* Lu$_{2}$Cu$_{2}$In (space group P4/mbm): r2SCAN meta-GGA energy above hull 0.0 meV/atom, cohesive energy 4.20 eV/atom, states at Fermi level 0.67 per eV per atom, unenhanced Sommerfeld coefficient 7.95 mJ/(mol K²), density 9.99 g/cm³
* Mg$_{3}$Pd$_{2}$Ga$_{7}$ (space group R$\bar{3}$m): r2SCAN meta-GGA energy above hull 108 meV/atom, cohesive energy 3.02 eV/atom, states at Fermi level 0.34 per eV per atom, unenhanced Sommerfeld coefficient 9.6 mJ/(mol K²), density 6.16 g/cm³
* Cu$_{3}$O$_{2}$F$_{2}$ (space group P2$_{1}$/c): r2SCAN meta-GGA isochoric heat capacity (50 K) 26.6 J/(mol K), isochoric heat capacity (100 K) 69.3 J/(mol K), isochoric heat capacity (200 K) 120.4 J/(mol K), isochoric heat capacity (298 K) 143.5 J/(mol K), isochoric heat capacity (600 K) 165.2 J/(mol K), isochoric heat capacity (1000 K) 171.5 J/(mol K)
* Co$_{2}$B (space group I4/mcm), +2.4% (001) biaxial strain, out-of-plane dimension fixed: PBEsol+DMFT electronic heat capacity coefficient γ 34.50 mJ/(mol K²); vs measured: unstrained Co2B (I4/mcm): Sommerfeld coefficient 13.401 mJ/(mol K²)
* C$_{9}$H$_{9}$Br$_{2}$CuN$_{2}$ (space group C2/m): r2SCAN+rVV10 isochoric heat capacity (50 K) 76 J/(mol K), isochoric heat capacity (100 K) 124 J/(mol K), isochoric heat capacity (200 K) 184 J/(mol K), isochoric heat capacity (298 K) 237 J/(mol K), isochoric heat capacity (600 K) 366 J/(mol K), isochoric heat capacity (1000 K) 453 J/(mol K)
* orthorhombic U₂PuN₃ (space group Immm): r2SCAN meta-GGA energy above hull 10 meV/atom, cohesive energy 6.30 eV/atom, states at Fermi level 0.63 per eV per atom, unenhanced Sommerfeld coefficient 8.94 mJ/(mol K²), density 14.19 g/cm³, formation energy with spin-orbit coupling -1.588 eV/atom
* MoNiAg$_{2}$Al$_{6}$ (space group Amm2), -3% strain applied along the [100] axis: PBEsol+DMFT electronic heat capacity coefficient γ 8.98 mJ/(mol K²)
* VFeNiSi (space group F$\bar{4}$3m): r2SCAN meta-GGA energy above hull 113 meV/atom, cohesive energy 5.02 eV/atom, states at Fermi level 0.62 per eV per atom, unenhanced Sommerfeld coefficient 5.84 mJ/(mol K²), density 7.06 g/cm³